DFT results

Formula; Symmetry; Method; Result
cubic Mg4 Mn6 O15 Rb1; No. 229; r2SCAN+U; "average Bader charge of Rb 0.89 e; average Bader charge of Mg 1.76 e; average Bader charge of Mn 1.89 e; average Bader charge of O -1.28 e"
monoclinic Br2 Cu2 I1 K1; No. 11; r2SCAN+rVV10; "average Bader charge of K 0.85 e; average Bader charge of Cu 0.41 e; average Bader charge of I -0.37 e; average Bader charge of Br -0.65 e"
monoclinic Ac1 Cs3 Pu2 Te6; No. 12; r2SCAN+rVV10; "average Bader charge of Cs 0.76 e; average Bader charge of Ac 1.91 e; average Bader charge of Pu 1.64 e; average Bader charge of Te -1.25 e"
Mg16Al12P; R3m; r2SCAN meta-GGA; "average Bader charge of Mg 1.38 e; average Bader charge of Al -1.70 e; average Bader charge of P -1.72 e"
orthorhombic F4 Fe1 Ge1; No. 31; r2SCAN+U; "average Bader charge of Fe 1.60 e; average Bader charge of Ge 1.55 e; average Bader charge of F -0.79 e"
NbCoRuGa; F-43m; r2SCAN meta-GGA; "average Bader charge of Nb 1.20 e; average Bader charge of Co -0.27 e; average Bader charge of Ru -1.09 e; average Bader charge of Ga 0.16 e"
tetragonal Fe2 O9 Sr3 Ti1; No. 123; r2SCAN+U; "average Bader charge of Sr 1.63 e; average Bader charge of Fe 1.97 e; average Bader charge of Ti 2.37 e; average Bader charge of O -1.24 e"
C14H14Cl2CuN2; P-1; r2SCAN+rVV10; "average Bader charge of N -1.32 e; average Bader charge of H 0.07 e; average Bader charge of Cu 1.02 e; average Bader charge of C 0.13 e; average Bader charge of Cl -0.64 e"
monoclinic As4 Hf1 Sr2 Y1; No. 10; r2SCAN+rVV10; "average Bader charge of Sr 1.40 e; average Bader charge of Y 1.79 e; average Bader charge of Hf 1.88 e; average Bader charge of As -1.62 e"
hexagonal Ag2 Pt3 Sr1; No. 191; r2SCAN meta-GGA; "average Bader charge of Sr 1.49 e; average Bader charge of Pt -0.52 e; average Bader charge of Ag 0.03 e"
orthorhombic Al1 In2 Y3; No. 65; r2SCAN meta-GGA; "average Bader charge of Y 1.38 e; average Bader charge of In -1.34 e; average Bader charge of Al -1.44 e"
triclinic C16H11N5S2; No. 2; r2SCAN+rVV10; "average Bader charge of C 0.17 e; average Bader charge of H 0.12 e; average Bader charge of N -1.00 e; average Bader charge of S 0.45 e"
trigonal Ag6 Br1 Cl5; No. 156; r2SCAN+rVV10; "average Bader charge of Ag 0.58 e; average Bader charge of Br -0.47 e; average Bader charge of Cl -0.60 e"
Ag3Au4In2; C2/m; r2SCAN meta-GGA; "average Bader charge of Ag 0.09 e; average Bader charge of Au -0.45 e; average Bader charge of In 0.77 e"
trigonal Co1 O6 Te1 Zn1; No. 163; r2SCAN+U; "average Bader charge of Zn 1.47 e; average Bader charge of Co 1.70 e; average Bader charge of Te 3.42 e; average Bader charge of O -1.10 e"
trigonal Fe2 Ni1 O9 Sr3; No. 164; r2SCAN+U; "average Bader charge of Sr 1.63 e; average Bader charge of Ni 1.48 e; average Bader charge of Fe 1.97 e; average Bader charge of O -1.15 e"
tetragonal Bi1 Ho5 Ni2; No. 140; r2SCAN meta-GGA; "average Bader charge of Ho 1.17 e; average Bader charge of Ni -1.94 e; average Bader charge of Bi -1.95 e"
monoclinic Cl6 Rb3 V1; No. 15; r2SCAN+U+rVV10; "average Bader charge of Rb 0.87 e; average Bader charge of V 1.80 e; average Bader charge of Cl -0.73 e"
Ti2VGa; Ama2; r2SCAN meta-GGA; "average Bader charge of Ti 0.77 e; average Bader charge of V 0.03 e; average Bader charge of Ga -1.58 e"
tetragonal As2 Gd1 Ni2; No. 139; r2SCAN meta-GGA; "average Bader charge of Gd 1.60 e; average Bader charge of Ni -0.10 e; average Bader charge of As -0.70 e"
parkerite-type Ni3Bi2S2; -; r2SCAN meta-GGA; "average Bader charge of Ni 0.14 e; average Bader charge of Bi 0.50 e; average Bader charge of S -0.71 e"
monoclinic C10H14; No. 14; r2SCAN+rVV10; "average Bader charge of C -0.05 e; average Bader charge of H 0.04 e"
tetragonal Fe2 Nb1 Sc1; No. 123; r2SCAN meta-GGA; "average Bader charge of Sc 1.41 e; average Bader charge of Nb 0.79 e; average Bader charge of Fe -1.10 e"
orthorhombic C10H10Cl5FeN2; No. 40; r2SCAN+rVV10; "average Bader charge of N -1.37 e; average Bader charge of H 0.23 e; average Bader charge of Fe 1.59 e; average Bader charge of C 0.20 e; average Bader charge of Cl -0.65 e"